First-principles data

Within PET-MAD, anharmonic (SCPH), at 300 K, on a structure that the potential relaxed and DFT didn't, CsCuS2 (cesium copper sulfide) (Cmcm) (temperature: 300) is found to have a SCPH atomic volume at 300 K using a machine learning interatomic potential of 35.85 Å3/atom.

RbLi2AcF6 (rubidium lithium actinium fluoride) (P4/mmm) (temperature: 300) was studied in PET-MAD, anharmonic (SCPH), at 300 K, on a structure that the potential relaxed and DFT didn't, where its SCPH atomic volume at 300 K using a machine learning interatomic potential equals 12.65 Å3/atom.